Simulation summary

[r2SCAN meta-GGA] Ti5As6 (Cmc21): volumetric mass density = 5.62 g cm⁻³, E_compound − E_competing phases = 32 meV/atom, E_coh = 4.63 eV per atom, density of states at the Fermi level = 0.58 per eV per atom
[r2SCAN meta-GGA] Cs2HfF6 (cesium hexafluorohafnate) (Fm-3m): volumetric mass density = 4.72 g cm⁻³, E_compound − E_competing phases = 32 meV/atom, E_coh = 5.13 eV per atom
[r2SCAN meta-GGA] CsAlSiS4 (I-4): volumetric mass density = 2.60 g cm⁻³, E_compound − E_competing phases = -36 meV/atom, E_coh = 4.24 eV per atom
[r2SCAN meta-GGA] CaIrZn2 (Cmcm): volumetric mass density = 7.98 g cm⁻³, E_coh = 3.43 eV per atom, density of states at the Fermi level = 0.45 per eV per atom